r²SCAN+rVV10 gives CsCl4F (space group C2/m) a per-atom electron population of the occupied Cs(5p) states of 6.0, a normalized first moment of the occupied Cs 5p projected density of states about the VBM of -5.88 eV, a per-atom electron population of the occupied Cl(3p) states of 4.9, a normalized first moment of the occupied Cl 3p projected density of states about the VBM of -2.03 eV, a per-atom electron population of the occupied F(2p) states of 5.6 and a normalized first moment of the occupied F 2p projected density of states about the VBM of -1.50 eV.

r²SCAN gives HfZrFeIr (space group F-43m) a per-atom electron population of the occupied Hf(5d) states of 3.0, a centroid of the occupied Hf 5d PDOS (EF = 0) of -2.80 eV, a per-atom electron population of the occupied Zr(4d) states of 3.1, a centroid of the occupied Zr 4d PDOS (EF = 0) of -2.80 eV, a per-atom electron population of the occupied Fe(3d) states of 6.9 and a centroid of the occupied Fe 3d PDOS (EF = 0) of -1.64 eV.

r²SCAN predicts that Lu2Ge2O7 (space group C2/m) has a per-atom electron population of the occupied Ge(4p) states of 1.0, a normalized first moment of the occupied Ge 4p projected density of states about the VBM of -3.83 eV, a per-atom electron population of the occupied O(2p) states of 5.0 and a normalized first moment of the occupied O 2p projected density of states about the VBM of -2.02 eV.

r²SCAN gives KCuNpS3 (space group Cmcm) a per-atom electron population of the occupied K(3p) states of 6.0, a normalized first moment of the occupied K 3p projected density of states about the VBM of -13.61 eV, a per-atom electron population of the occupied Cu(3d) states of 9.7, a normalized first moment of the occupied Cu 3d projected density of states about the VBM of -1.97 eV, a per-atom electron population of the occupied Np(6d) states of 2.4 and a per-atom electron population of the occupied Np(5f) states of 4.0.

r²SCAN predicts that WNi6Zn (space group P4/mmm) has a per-atom electron population of the occupied W(5d) states of 5.1, a centroid of the occupied W 5d PDOS (EF = 0) of -4.14 eV, a per-atom electron population of the occupied Ni(3d) states of 8.9, a centroid of the occupied Ni 3d PDOS (EF = 0) of -2.32 eV, a per-atom electron population of the occupied Zn(3d) states of 10 and a centroid of the occupied Zn 3d PDOS (EF = 0) of -7.47 eV.

r²SCAN+rVV10 gives FrRbAs3 (space group Fmmm) a per-atom electron population of the occupied Rb(4p) states of 6.0, a normalized first moment of the occupied Rb 4p projected density of states about the VBM of -11.93 eV, a per-atom electron population of the occupied As(4s) states of 1.7, a normalized first moment of the occupied As 4s projected density of states about the VBM of -10.87 eV, a per-atom electron population of the occupied As(4p) states of 3.7 and a normalized first moment of the occupied As 4p projected density of states about the VBM of -2.95 eV.

r²SCAN predicts that HfPt5Ge (space group P4/mmm) has a per-atom electron population of the occupied Hf(5d) states of 2.9, a centroid of the occupied Hf 5d PDOS (EF = 0) of -4.48 eV, a per-atom electron population of the occupied Pt(5d) states of 9.0, a centroid of the occupied Pt 5d PDOS (EF = 0) of -4.22 eV, a per-atom electron population of the occupied Ge(4s) states of 1.4 and a centroid of the occupied Ge 4s PDOS (EF = 0) of -10.64 eV.

r²SCAN gives Y3O3Te (space group R-3) a per-atom electron population of the occupied Te(5p) states of 4.7 and a normalized first moment of the occupied Te 5p projected density of states about the VBM of -3.51 eV.